formula  space group  method  result
Rb2ThUN4  P2/m  r2SCAN  number of 4p electrons per rubidium atom in filled states 5.9; centroid of the occupied Rb 4p PDOS (E_VBM = 0) -11.97 eV; number of 6d electrons per thorium atom in filled states 1.8; centroid of the occupied Th 6d PDOS (E_VBM = 0) -2.33 eV; number of 5f electrons per thorium atom in filled states 0.7; centroid of the occupied Th 5f PDOS (E_VBM = 0) -1.31 eV
tetragonal TiPt7Si2  I4/mmm  r2SCAN  number of 3d electrons per titanium atom in filled states 2.7; Ti 3d-band center vs. E_F (occupied states) -3.27 eV; number of 5d electrons per platinum atom in filled states 9.0; Pt 5d-band center vs. E_F (occupied states) -4.12 eV; number of 3p electrons per silicon atom in filled states 2.8; Si 3p-band center vs. E_F (occupied states) -5.59 eV
tetragonal CaGaBi2  P4/nmm  r2SCAN+rVV10  number of 4s electrons per gallium atom in filled states 1.4; Ga 4s-band center vs. E_F (occupied states) -5.81 eV; number of 4p electrons per gallium atom in filled states 2.0; number of 6s electrons per bismuth atom in filled states 1.8; Bi 6s-band center vs. E_F (occupied states) -10.93 eV; number of 6p electrons per bismuth atom in filled states 3.5
tetragonal ScAg2Zn  I-4m2  r2SCAN  number of 3d electrons per scandium atom in filled states 2.1; Sc 3d-band center vs. E_F (occupied states) -1.96 eV; number of 4d electrons per silver atom in filled states 9.8; Ag 4d-band center vs. E_F (occupied states) -5.24 eV; number of 3d electrons per zinc atom in filled states 10; Zn 3d-band center vs. E_F (occupied states) -7.56 eV